formula	space group	system	method	ΔE_ads(OH) at the HSE06 level [eV]
Bi3Ta4SbO16(100) slab	P2/c, #13	slab: large	the study of adsorption in HSE06 (starting from r²SCAN's structures)	1.82